- bcc elemental iron in No. 229: EAM (force field) cell volume (2 atoms) 23.54 Å³